{"formula": "Tl4BaTe7", "sg": "C2", "xc": "an independent-particle absorption spectrum (r2SCAN+rVV10, shifted to HSE06's gap)", "calculated blueshift of the optical absorption onset from the electronic band gap [eV]": 0.16}
{"formula": "V3Mn2Ga2", "sg": "R-3m", "xc": "r²SCAN", "volume scaling exponent of the magnetic moment": 1.73, "bulk modulus (K) [GPa]": 116}
{"formula": "C14H18O10S2", "sg": "P-1", "xc": "r2SCAN+rVV10", "C44 [GPa]": 13.0, "C55 [GPa]": 7.7, "C66 [GPa]": 10.8, "C14 [GPa]": -2.3, "C15 [GPa]": 1.3, "C16 [GPa]": 3.1}
{"formula": "Ca3Pt7Zn2", "sg": "R-3m", "xc": "r²SCAN", "CIELAB lightness": 81, "CIE a*": 1, "colour coordinate b*": 2, "metric chroma C*_ab": 2}
{"formula": "Sr4Ca6Pd3Ir", "sg": "P1", "xc": "PBEsol", "cell volume per atom [Å³ per atom]": 30}
{"formula": "Pd4Pt4Ga", "sg": "I4/mmm", "xc": "r²SCAN", "ρλ figure of merit along the worst transport axis [×10⁻¹⁶ Ω m²]": 7.78}
{"formula": "Fe2CoPt8", "sg": "C2/m", "xc": "r²SCAN", "magnitude of the Fe spin magnetic moment with spin-orbit coupling [Bohr magnetons]": 3.42, "magnitude of the Co spin magnetic moment with spin-orbit coupling [Bohr magnetons]": 2.24, "magnitude of the Pt spin magnetic moment with spin-orbit coupling [Bohr magnetons]": 0.32, "net spin moment with SOC [μB per formula unit]": 11.22}
{"formula": "K3InBr4", "sg": "I4/mmm", "xc": "r2SCAN+rVV10", "formation energy from the elements [eV atom⁻¹]": -1.7}
{"formula": "LiMgZn2AlSe5", "sg": "P3m1", "xc": "r²SCAN", "cell volume per atom [Å³ per atom]": 23}
{"formula": "Fm-3m Co(111)/Fm-3m Ag(111) interface", "xc": "r2SCAN+rVV10", "ideal work of separation (W_sep) [J m-2]": 2.76, "shortest film–substrate distance [Å]": 2.52, "CPD [eV]": 0.629}
{"formula": "K2NaTiOF5", "sg": "I4mm", "case": "Na_K[0], 30-atom supercell", "xc": "HSE06", "calculated width of the largest electronic gap close to E_F [eV]": 5.935, "calculated occupied-unoccupied gap [eV]": 5.935}
{"formula": "P6_3/mmc MoTe2(0001)/C2/m As2Te3(001) interface, lattice match 2", "xc": "r2SCAN+rVV10", "ideal work of separation (W_sep) [J m-2]": 0.296, "shortest film–substrate distance [Å]": 3.50, "interface dipole barrier [eV]": -0.141}